{"formula": "ZrBeTiCuNi metallic glass (atomic ratio Zr:Be:Ti:Cu:Ni = 41:23:14:12:10)", "xc": "DFT (r2SCAN)", "remark": "a learned potential made the glass", "Kubo-Greenwood resistivity at 300 K [μΩ cm]": 181}
{"formula": "amorphous W55Ir40Au5", "xc": "DFT (r2SCAN)", "remark": "a learned potential made the glass", "Kubo-Greenwood resistivity at 300 K [μΩ cm]": 165}